{"compound": "Pb2FeBiO6", "space_group": "Fm-3m", "method": "PBEsol+SOC", "remark": "another spin order may be lower", "total spin moment [μB/formula unit]": 4.31}
{"compound": "NiGa2O4", "space_group": "Imma, #74", "method": "r²SCAN+U", "magnetic moment per formula unit [μB]": 0.00}
{"compound": "TiAs", "space_group": "P-6m2, #187", "method": "r²SCAN+SOC", "remark": "another spin order may be lower", "total magnetization per formula unit [Bohr magnetons]": 0.86}
{"compound": "TlLaMgWO6", "space_group": "P21/m, #11", "method": "DFT-HSE06", "magnetic moment [μB/formula unit]": 0.00}
{"compound": "Na10EuSn12", "space_group": "I-43m, #217", "method": "DFT-r2SCAN", "total magnetic moment [μB/formula unit]": 0.00}
{"compound": "titanite-type CaSi2O5", "method": "DFT-r2SCAN", "net moment per formula unit [μB]": 0.00}
{"compound": "Na3IrMn2O6", "space_group": "C2/m, #12", "method": "PBE+U", "remark": "another spin order may be lower", "magnetic moment per formula unit [μB]": 8.00}
{"compound": "HfSnO4", "space_group": "Cmmm, #65", "method": "r²SCAN+rVV10", "magnetic moment [μB/formula unit]": 0.00}
{"compound": "Bi2CuInO6", "space_group": "P1, #1", "method": "r²SCAN+rVV10", "magnetic moment [μB per formula unit]": 0.00}
{"compound": "Y2Co2In", "space_group": "P4/mbm", "method": "DFT (LDA)", "remark": "doubtful", "magnetic moment per formula unit [μB]": 0.4}
{"compound": "MnFePtNi5", "space_group": "P4/mmm", "method": "DFT-r2SCAN", "remark": "another spin order may be lower", "total magnetic moment [μB per formula unit]": 10.75}
{"compound": "FeNbO4", "space_group": "F222, #22", "method": "DFT-HSE06", "total magnetization per formula unit [Bohr magnetons]": 0.00}